DFT results

r²SCAN+rVV10 gives a bilayer with MoₓW₁₋ₓS₂ (x = 0.75) on top of HfSSe a binding energy of 15.9 meV/Å², a spacing of 3.39 Å and an interface dipole of -0.0139 eV.
r²SCAN+rVV10 gives orthorhombic C₂H₅ClZn (Pbca, no. 61) a nearest neighbours (C–H) of 1.09 Å, a nearest neighbours (Zn–C) of 1.94 Å and a nearest neighbours (Zn–Cl) of 2.32 Å.
r2SCAN meta-GGA gives tetragonal HfFe₄Zn₈ (I4/mmm, no. 139) a formation energy of 0.0 eV/atom.
r²SCAN+rVV10 predicts that Na2LiInI4 (Cmcm) has a mean Bader charge (Na) of 0.87 e, a mean Bader charge (Li) of 0.89 e, a mean Bader charge (In) of 0.67 e and a mean Bader charge (I) of -0.82 e.
r2SCAN meta-GGA predicts that GdYV2O8 (I-4m2) (at 300 K) has a cubic forces at classical thermal displacements percent of harmonic of 14, a four phonon percent of heat carrying phonons scattering of 7 and a tunnelling percent of conductivity of 5.
r2SCAN meta-GGA predicts that orthorhombic RbCdHfF₇ (Cmcm, no. 63) has a distance to the next valence band of 0.00 eV.
r²SCAN+rVV10 with HSE06 band edges gives F-43m GaAs(100) on Pnma LaYO3(100) a valence offset (film less substrate) of 3.05 eV and a conduction offset (film less substrate) of -2.00 eV.
BEEF-vdW predicts that CO2-III (Cmce) (at 4 GPa) has a lowest optical phonon at the zone centre (negative if imaginary) of 83.69 cm⁻¹.